Simulation summary

Compound  Space group  Case  Method  Energy of the lowest unoccupied surface state below the CBM [eV]  Isotropic surface stress f (tensile positive) [N/m]
(103)-oriented Sr2Cu2ZnO2S2 surface  No. 139  top layer half a plane of ZnO, then Sr  r2SCAN  0.16  1.5
HfVF6  Fm-3m  (100) surface, ending in half a plane of F over HfVF4, 2 F and HfVF4  r2SCAN+U  0.61  0.3
Cu3TiO4  P2/m  (11-1) surface, ending in O over O and Cu3Ti  r2SCAN+U  0.13  2.6
CuMnSbO6  P42nm  (110) surface, ending in 3 O over Cu2Mn2Sb2O6  r2SCAN+U  0.47  2.2
(010)-oriented Ca2SiF8 surface  No. 12  top layer 2 F, then Ca2SiF4  r2SCAN  0.41  0.5
(001)-oriented Y2Cu2O5 surface  No. 62  top layer CuO2, then Y2CuO3  r2SCAN  0.22  0.3
(101)-oriented Te3SeO8 surface  No. 2  top layer Te, then O  r2SCAN+rVV10  0.46  0.0
(010)-oriented BiCuW2O8 surface  No. 2  top layer half a plane of BiCu, then O  r2SCAN  0.14  -0.5